{"formula": "La2ZrPd3Ge4", "sg": "P-4m2", "xc": "r2SCAN meta-GGA", "energy above the hull (EAH) [meV atom⁻¹]": 73, "cohesive energy (E_coh) [eV atom⁻¹]": 5.02, "density of states at the Fermi energy [per eV per atom]": 0.45, "unrenormalised electronic heat capacity coefficient [mJ/(mol K²)]": 10.6, "crystal density [g/cm^3]": 7.93}
{"formula": "Pd7InAs2", "sg": "I4/mmm", "xc": "r2SCAN meta-GGA", "energy above the hull (EAH) [meV atom⁻¹]": 25, "cohesive energy (E_coh) [eV atom⁻¹]": 4.14, "density of states at the Fermi energy [per eV per atom]": 0.38, "unrenormalised electronic heat capacity coefficient [mJ/(mol K²)]": 9.0, "crystal density [g/cm^3]": 10.22}
{"formula": "CaLaAuZn", "sg": "F-43m", "xc": "r2SCAN meta-GGA", "energy above the hull (EAH) [meV atom⁻¹]": 31, "cohesive energy (E_coh) [eV atom⁻¹]": 3.31, "density of states at the Fermi energy [per eV per atom]": 0.64, "unrenormalised electronic heat capacity coefficient [mJ/(mol K²)]": 6.00, "crystal density [g/cm^3]": 7.26, "heat of formation with spin-orbit effects included [eV atom⁻¹]": -0.597}
{"formula": "ScHfGa3", "sg": "Cmcm", "xc": "r2SCAN meta-GGA", "energy above the hull (EAH) [meV atom⁻¹]": 37, "cohesive energy (E_coh) [eV atom⁻¹]": 4.36, "density of states at the Fermi energy [per eV per atom]": 0.40, "unrenormalised electronic heat capacity coefficient [mJ/(mol K²)]": 4.75, "crystal density [g/cm^3]": 8.06, "heat of formation with spin-orbit effects included [eV atom⁻¹]": -0.580}